[PET-OMat-S (machine-learned potential)] rhombohedral Cd₃MgSSe₃ (space group R3m): VRH shear modulus G = 15.74 GPa, Hill-averaged Young's modulus = 42.42 GPa, elastic tensor component C11 = 72.08 GPa, elastic tensor component C12 = 35.77 GPa, elastic tensor component C13 = 31.41 GPa, elastic tensor component C33 = 76.74 GPa